crystal	space group	theory	result
Be2Si2AsP3	C2	DFT-r2SCAN	C44 87.8 GPa; C55 67.2 GPa; C66 88.6 GPa; C15 -15.7 GPa; C25 1.3 GPa; C35 16.5 GPa
CuNi2Ti3(PO4)6	P1	r²SCAN+U	C24 -18.0 GPa; C25 5.0 GPa; C26 -18.2 GPa; C34 -3.1 GPa; C35 -20.4 GPa; C36 -3.1 GPa
Ag2Ge3Te4	C2/m	r²SCAN+rVV10	C11 67.2 GPa; C12 39.0 GPa; C13 24.0 GPa; C22 87.2 GPa; C23 21.0 GPa; C33 42.7 GPa
Y3Cu2Si4	C2/m	DFT-r2SCAN	C46 -7.2 GPa